Calculated properties

MgCu2Au5 (space group P4/mmm) was studied in r2SCAN meta-GGA, where its bulk modulus equals 139 GPa.
A15 V3Sn (space group Pm-3n) was studied in PET-OMAD-S (machine-learned potential), where its bulk modulus equals 164 GPa.
Within PET-OMAD-S (machine-learned potential), CaAl2Se4 (space group I-4) is found to have a bulk modulus of 27 GPa.
UB2O6 (space group C2) was studied in r2SCAN+rVV10, where its bulk modulus equals 55 GPa.
NiCoPt2O6 (space group R3) was studied in r2SCAN+U, where its bulk modulus equals 220 GPa.
KBiCu2O4 (space group P4/mmm) was studied in r2SCAN+rVV10, where its bulk modulus equals 99 GPa.
Within r2SCAN+rVV10, O2-LiCoO2 (space group P63mc) is found to have a bulk modulus of 165 GPa. Experiment gives LiCoO2 (R-3m) a bulk modulus of 149 GPa.
Within r2SCAN+rVV10, AgAuHgP2 (space group Cmcm) is found to have a bulk modulus of 76 GPa.
ScCu2Al (space group Fm-3m) was studied in DFT (PBEsol), where its bulk modulus equals 118 GPa.
Within PET-OMAD-S (machine-learned potential), BaCuSF (space group P4/nmm) is found to have a bulk modulus of 64 GPa.
Os2TaGa (space group Fm-3m) was studied in r2SCAN meta-GGA, where its bulk modulus equals 292 GPa.
Cr3VN4 (space group P-6m2) was studied in DFT (PBE), where its bulk modulus equals 350 GPa.
RuCoGa2 (space group P4/mmm) was studied in PET-OMAD-S (machine-learned potential), where its bulk modulus equals 191 GPa.
TiSiC2 (space group P-4m2) (-2% biaxial strain in the (110) plane) was studied in DFT (PBEsol), where its bulk modulus equals 199 GPa.
Within DFT (PBEsol), Pd is found to have a bulk modulus of 204 GPa. Measurements on it find a bulk modulus of 180.8 GPa (300 K).
LaRhAl4Si2 (space group P4/mmm) was studied in r2SCAN meta-GGA, where its bulk modulus equals 106 GPa.
Within r2SCAN meta-GGA, Hf2TiCN2 (space group P-3m1) is found to have a bulk modulus of 266 GPa.
Within DFT (PBEsol), C (space group Fd-3m) (at 9 GPa) is found to have a bulk modulus of 483 GPa. Experiment gives C (diamond, Fd-3m) at ambient pressure a bulk modulus of 443 GPa (298 K).
VCu4Al (space group F-43m) was studied in r2SCAN meta-GGA, where its bulk modulus equals 145 GPa.
Within DFT (PBEsol), Mg4Se3S (space group Pm-3m) is found to have a bulk modulus of 68 GPa.
Within r2SCAN meta-GGA, Ti4NiAg (space group P4/mmm) is found to have a bulk modulus of 134 GPa.
Within DFT (PBEsol), ScInN2 (space group P4/nmm) is found to have a bulk modulus of 194 GPa.
β-MoSi2 (space group P6222) was studied in r2SCAN meta-GGA, where its bulk modulus equals 222 GPa. As measured, MoSi2 (tetragonal, I4/mmm) has a bulk modulus of 188.7 GPa (298 K, sample density 5.966 g/cm3, about 95% dense).
dolomite (CaMgC2O6) (at 4 GPa) was studied in DFT (PBEsol), where its bulk modulus equals 115 GPa. Experiment gives CaMgC2O6 (dolomite, R-3) at ambient pressure a bulk modulus of 95 GPa.